According to DFT-r2SCAN, AuP3 (space group Pmmn) has a real part of the relative permittivity at 633 nm of 14 and an imaginary part of the dielectric function at 633 nm of 7.7.
At the r2SCAN with spin–orbit coupling level, holes in ordered AlSb0.25As0.75 (space group P-43m) (remark: The undoped crystal's own electrons and holes change the coefficient by 10 μV/K or more up to 10¹⁸ per cm³ at 900 K, and the second set's often at heavier doping and lower temperature too. Those values hang on the gap, and on giving electrons and holes the same relaxation time. r2SCAN usually makes a gap too narrow. HSE06 gives these bands a gap of 1.21 eV) shows a thermopower S with 1e+18 carriers/cm³ at 600 K of 582 uV/K, a thermopower S with 1e+19 carriers/cm³ at 600 K of 386 uV/K, a thermopower S with 1e+20 carriers/cm³ at 600 K of 204 uV/K and a thermopower S with 1e+21 carriers/cm³ at 600 K of 86 uV/K.
At the DFT-PBEsol level, FeNi3 (space group Pmmn) shows a Drude plasma energy ħω_p in the majority-spin channel of 4.9 eV, a majority-spin density of states at the Fermi level of 0.16 per eV per atom, a majority-spin electron–phonon coupling constant λ of 0.068, a majority-spin transport electron-phonon coupling constant of 0.067, a Drude plasma energy ħω_p in the minority-spin channel of 1.8 eV and a minority-spin density of states at the Fermi level of 0.78 per eV per atom.
At the r2SCAN+rVV10 level, HfZr2Se6 (space group P-3m1) (absolute temperature 600 K) shows an upper cut-off frequency enclosing 50% of the integrated spectral thermal conductivity κ(ω) of 48 1/cm and an upper cut-off frequency enclosing 90% of the integrated spectral thermal conductivity κ(ω) of 117 1/cm.